Calculated properties

* KGdAc2O4I2 in P4/mmm: PBEsol, at the ground state's structure estimated energy separation from the Ce³⁺ 5d state to the conduction band minimum -0.04 eV
* Rb2Y3BO4N2 in P63/mmc: PBEsol, at the ground state's structure estimated energy separation from the Ce³⁺ 5d state to the conduction band minimum 0.56 eV